[r2SCAN] ZrAgGa (P-62m): Vzz at the Zr nucleus = -4.18 ×10²¹ V/m², asymmetry parameter of the electric field gradient at Zr = 0.95, magnitude of the Zr quadrupole coupling constant = 17.8 MHz, highest NQR transition frequency for Zr = 4.74 MHz, Vzz at the Ag nucleus = -1.75 ×10²¹ V/m², asymmetry parameter of the electric field gradient at Ag = 0.55
[r2SCAN] CoSn4 (I41/acd): Vzz at the Co nucleus = 1.33 ×10²¹ V/m², asymmetry parameter of the electric field gradient at Co = 0.56, magnitude of the Co quadrupole coupling constant = 13.5 MHz, highest NQR transition frequency for Co = 2.80 MHz, Vzz at the Sn nucleus = 13.5 ×10²¹ V/m², asymmetry parameter of the electric field gradient at Sn = 0.65
[r2SCAN+U] Rb2NaCu2F7 (I4/mmm): Vzz at the Rb nucleus = -0.63 ×10²¹ V/m², asymmetry parameter of the electric field gradient at Rb = 0.00, magnitude of the Rb quadrupole coupling constant = 2.03 MHz, highest NQR transition frequency for Rb = 1.02 MHz, Vzz at the Na nucleus = 0.068 ×10²¹ V/m², asymmetry parameter of the electric field gradient at Na = 0.00
[r2SCAN] Cd2Sn3O8 (C2/m): Vzz at the Cd nucleus = 5.61 ×10²¹ V/m², asymmetry parameter of the electric field gradient at Cd = 0.97